Bi₂AgTe₄ (space group P3m1) by r²SCAN+rVV10 => mass per unit volume 7.82 g/cm^3, energy above the convex hull of competing phases 17 meV/atom, E_coh 2.80 eV per atom, electronic density of states at the Fermi level N(E_F) 0.18 per eV per atom
Bi₄Pd₄Zr₃ (space group Pm) by DFT (r2SCAN) => stiffness matrix element C11 100 GPa, stiffness matrix element C12 63.8 GPa, stiffness matrix element C13 72.1 GPa, stiffness matrix element C22 131 GPa, stiffness matrix element C23 85.9 GPa, stiffness matrix element C33 129 GPa